First-principles data

With r2SCAN meta-GGA, we obtain for SrPdP (P-6m2) an imaginary part of the dielectric constant due to interband transitions at 3 eV of 4.8 and an imaginary part of the dielectric constant due to interband transitions at 5 eV of 6.2. Calculations on Sc2Rh3Al (P4/mmm) with r2SCAN meta-GGA yield an imaginary part of the dielectric constant due to interband transitions at 3 eV of 8.2 and an imaginary part of the dielectric constant due to interband transitions at 5 eV of 15. Calculations on RuIrCuSi (F-43m) with r2SCAN meta-GGA yield an imaginary part of the dielectric constant due to interband transitions at 0.5 eV of 63, an imaginary part of the dielectric constant due to interband transitions at 0.75 eV of 28, an imaginary part of the dielectric constant due to interband transitions at 1 eV of 24, an imaginary part of the dielectric constant due to interband transitions at 1.25 eV of 18, an imaginary part of the dielectric constant due to interband transitions at 1.5 eV of 18 and an imaginary part of the dielectric constant due to interband transitions at 2 eV of 12. With r2SCAN meta-GGA, we obtain for YRh4Zn8 (I4/mmm) an imaginary part of the dielectric constant due to interband transitions at 3 eV of 11 and an imaginary part of the dielectric constant due to interband transitions at 5 eV of 6.4. With r2SCAN meta-GGA, we obtain for Rh12IrPt3 (P4/mmm) an imaginary part of the dielectric constant due to interband transitions at 3 eV of 15 and an imaginary part of the dielectric constant due to interband transitions at 5 eV of 3.8. Calculations on Ca3NiAl3Ge2 (P-62m) with r2SCAN meta-GGA yield an imaginary part of the dielectric constant due to interband transitions at 0.5 eV of 7.9, an imaginary part of the dielectric constant due to interband transitions at 0.75 eV of 12, an imaginary part of the dielectric constant due to interband transitions at 1 eV of 21, an imaginary part of the dielectric constant due to interband transitions at 1.25 eV of 35, an imaginary part of the dielectric constant due to interband transitions at 1.5 eV of 21 and an imaginary part of the dielectric constant due to interband transitions at 2 eV of 27. Calculations on LaPd3B (P4mm) with r2SCAN meta-GGA yield an imaginary part of the dielectric constant due to interband transitions at 0.5 eV of 21, an imaginary part of the dielectric constant due to interband transitions at 0.75 eV of 32, an imaginary part of the dielectric constant due to interband transitions at 1 eV of 39, an imaginary part of the dielectric constant due to interband transitions at 1.25 eV of 33, an imaginary part of the dielectric constant due to interband transitions at 1.5 eV of 32 and an imaginary part of the dielectric constant due to interband transitions at 2 eV of 18. With r2SCAN meta-GGA, we obtain for Pd2Ag (C2/m) an imaginary part of the dielectric constant due to interband transitions at 3 eV of 11 and an imaginary part of the dielectric constant due to interband transitions at 5 eV of 5.1.